Task: estimate the r2SCAN+rVV10 result for Ta3W2Mo (Cmm2).
Answer: unit cell volume (12 atoms) 199.8 Å³

Task: estimate the r²SCAN result for C2Fe3Mn4Zn (I4/mmm).
Answer: unit cell volume 235.6 Å³ and number of atoms in the cell 20

Q: What does PBEsol give for Hg7S5Se2 (I-4m2)?
A: The unit cell volume is 739.9 Å³ and the number of atoms in the cell is 28.

Q: What does PBEsol give for Y4Bi3Sb (Cmmm)?
A: The unit cell volume is 478.3 Å³, the number of atoms in the cell is 16 and the volume per atom is 29.90 Å³.